DFT results

When Ta₂CSi (R3̄m) is calculated with GGA-PBEsol, the volume of the conventional unit cell (hexagonal axes, Z = 3) is 165.3 Å³.
When orthorhombic SiS2 (Ibam) is calculated with LDA, the volume of the conventional unit cell (Z = 4) is 270.4 Å³.
We ran LDA on Rb₂PbClF₆ (Fm3̄m) and found that its volume of the conventional unit cell (Z = 4) is 780.5 Å³ and its volume per atom is 19.51 Å³.
We ran r²SCAN+U+rVV10 on RbCuMnBr6 (C2) and found that its volume of the conventional unit cell is 581.8 Å³ and its number of formula units Z is 2.
We ran GGA-PBEsol on Pd₂PtAl₆ (Immm) and found that its volume of the conventional unit cell is 306.5 Å³ and its number of formula units Z is 2.
We ran LDA on hexagonal MoP and found that its volume of the conventional unit cell (2 atoms) is 27.84 Å³.
When In₅AlP₄Sb₂ (P3m1) is calculated with PET-OMat-S (machine-learned potential), the volume of the conventional unit cell (12 atoms) is 341.5 Å³.
When LiInSSe (I212121) is calculated with r²SCAN, the volume of the conventional unit cell (16 atoms) is 391.9 Å³.